Simulation summary

[r²SCAN+rVV10] Rb2Ho2NpSe6 in C2/m (remark: 4f levels left out): distance to the convex hull = 10 meV/atom, density = 5.66 g/cm³, net magnetic moment excluding 4f moments = 0.00 μB per formula unit
[r²SCAN+rVV10] monoclinic NpS₆Tl₂U in #14: distance to the convex hull = 89 meV/atom, cohesive energy Ec = 4.58 eV/atom, density = 6.76 g/cm³, ΔHf (incl. SOC) = -1.155 eV/atom
[r2SCAN] cubic LiMgNaSn in #216: distance to the convex hull = 11 meV/atom, cohesive energy Ec = 2.24 eV/atom, density = 3.34 g/cm³, ΔHf (incl. SOC) = -0.331 eV/atom
[r2SCAN] monoclinic F₁₇La₅Sr in #8: distance to the convex hull = 28 meV/atom, cohesive energy Ec = 6.03 eV/atom, density = 5.58 g/cm³
[r²SCAN+U+rVV10] monoclinic C₄H₈MnN₂O₆ in #15: distance to the convex hull = 125 meV/atom, density = 1.91 g/cm³
[r2SCAN] orthorhombic Ca₂MnSe₃ in #62: distance to the convex hull = 96 meV/atom, cohesive energy Ec = 4.26 eV/atom, density = 4.16 g/cm³
[r²SCAN+U] orthorhombic Ba₄CoNbO₈ in #65: distance to the convex hull = 0.0 meV/atom, density = 6.21 g/cm³
[r2SCAN] CaLa2NpN4 in Fmm2: distance to the convex hull = 40 meV/atom, cohesive energy Ec = 5.67 eV/atom, density = 7.40 g/cm³, ΔHf (incl. SOC) = -1.495 eV/atom
[r²SCAN+rVV10] orthorhombic C₇H₁₁LaN₁₀O₆ in #24: distance to the convex hull = 209 meV/atom, cohesive energy Ec = 4.83 eV/atom, density = 2.15 g/cm³
[r²SCAN+U+rVV10] tetragonal Cl₅K₃Mn in #140: distance to the convex hull = 40 meV/atom, density = 2.37 g/cm³
[r2SCAN] tetragonal Sn₂TaV₅ in #115: distance to the convex hull = 55 meV/atom, cohesive energy Ec = 4.83 eV/atom, density = 8.66 g/cm³, ΔHf (incl. SOC) = -0.103 eV/atom
[r2SCAN] Ca2ZnP2 in P21/c: distance to the convex hull = 30 meV/atom, cohesive energy Ec = 3.61 eV/atom, density = 3.14 g/cm³
[r2SCAN] monoclinic O₄RbScSi in #11: distance to the convex hull = 69 meV/atom, cohesive energy Ec = 6.04 eV/atom, density = 3.54 g/cm³
[r²SCAN+rVV10] trigonal Cl₆CsNaTh in #163: distance to the convex hull = 58 meV/atom, cohesive energy Ec = 4.22 eV/atom, density = 3.04 g/cm³, ΔHf (incl. SOC) = -2.424 eV/atom
[r2SCAN] monoclinic AsKO₈V₂ in #12: distance to the convex hull = 3 meV/atom, cohesive energy Ec = 5.14 eV/atom, density = 3.25 g/cm³
[r²SCAN+U] Ni3Ti2Te3O16 in Cm: distance to the convex hull = 141 meV/atom, density = 5.22 g/cm³, ΔHf (incl. SOC) = -1.590 eV/atom